Computed values

r²SCAN gives perovskite KMgF3 [Pm-3m] an electron Frohlich coupling of 3.98, an electron polaron binding of 215 meV, an electron polaron mass of 1.3 m_e, a hole Frohlich coupling of 10.7 and a mean longitudinal polar phonon of 51 meV.
rev-vdW-DF2 predicts that Fe2S2ClI [No. 25] has a density of states within about 0.2 eV of the Fermi level of 1.406 states/eV per atom, a spin polarisation near the Fermi level of -86.68 % and a largest spin moment on one atom of 0.886 μB.
r²SCAN gives Cu3AsSe2S2 [No. 5] an absorption of a small sphere in water (400 to 700 nm) of 11 μm²/μm³ and an absorption of a small sphere in water (700 to 1350 nm) of 7.6 μm²/μm³.
r²SCAN gives Ga4N2PAs [No. 156] (P3m1 order with 10% unlike pairs) a density of states within about 0.4 eV of the Fermi level of 0.057 states/eV per atom and an energy relative to the P3m1 order with 40% unlike pairs of -23.90 meV/atom.
r²SCAN gives Mn3Be2Ge3 [No. 63] an energy of formation of 0.1 eV/atom.
HSE gives GaPOSe3 [No. 1] a theoretical least direct gap of 3.17 eV and a theoretical band gap with spin-orbit coupling of 2.98 eV.
r²SCAN gives Na3YF8 [No. 71] a volume of 13 Å³/atom.
r2SCANh gives In6WO12 [No. 148] a net moment of 0.0 μB/atom.
r2SCAN+U+rVV10 gives CrSn2F6 [No. 2] a net moment of 0.0 μB/atom.
r²SCAN gives Ba2Gd(CO3)2F3 [No. 60] a mean phonon frequency (Ba) of 104 cm-1, a mean phonon frequency (Gd) of 140 cm-1, a mean phonon frequency (C) of 1009 cm-1, a mean phonon frequency (O) of 502 cm-1 and a mean phonon frequency (F) of 241 cm-1.
r²SCAN gives LuB2C2 [No. 127] a resistivity times mean free path along worst axis of 15.9 ×10⁻¹⁶ Ω m².
r²SCAN predicts that RbCoZrS3 [No. 11] has a distance to the next valence band of its spin of 0.44 eV.
HSE06 with spin–orbit coupling gives conduction electrons in GeTe2 [No. 122] a Seebeck coefficient at 300 K (doping 1e+18 per cm³) of -440 μV/K, a Seebeck coefficient at 300 K (doping 1e+19 per cm³) of -245 μV/K, a Seebeck coefficient at 300 K (doping 1e+20 per cm³) of -86 μV/K and a Seebeck coefficient at 300 K (doping 1e+21 per cm³) of -23 μV/K.
r²SCAN gives the (110) surface plane of D03 Mn3Si (Mn3Si termination above Mn3Si) a tensile surface stress averaged over directions of -1.1 N/m.
r²SCAN predicts that Sr3Th2NpN6 [No. 12] has a sizes of spin moments (with spin-orbit coupling, Np) of 2.53 μB and a net spin moment (with spin-orbit coupling) of 2.85 μB per formula unit.
r²SCAN gives Tl2MnScO6 [No. 1] a field gradient Vzz (Mn) of -2.04 ×10²¹ V/m², a field gradient's asymmetry (Mn) of 0.27, a quadrupole coupling size (Mn) of 16.3 MHz, a highest NQR line (Mn) of 4.82 MHz, a field gradient Vzz (Sc) of -1.74 ×10²¹ V/m² and a field gradient's asymmetry (Sc) of 0.42.